CoNiTi2O6 (space group R3) was studied in HSE03 (remark: not the ground state), where its net moment per formula unit equals 5.0 μB. ZnMn2Se4 (space group Fd-3m) was studied in r2SCAN, where its net moment per formula unit equals 8.00 μB. Ba5Hf5Ge2S19 (space group P21) was studied in r2SCAN+rVV10, where its net moment per formula unit equals 0.00 μB. Within r2SCAN+rVV10, Si2O(BO3)2 (space group Cm) is found to have a net moment per formula unit of 0.00 μB. Sn5Ge (space group P42/n) was studied in r2SCAN, where its net moment per formula unit equals 0.00 μB. Within r2SCAN, K3ThF7 (space group P4/mbm) is found to have a net moment per formula unit of 0.00 μB. Within SCAN, Zn2Gd (space group Fd-3m) is found to have a net moment per formula unit of 0.00 μB. Within r2SCAN+rVV10, diiron triselenide (space group C2/m) is found to have a net moment per formula unit of 0.00 μB.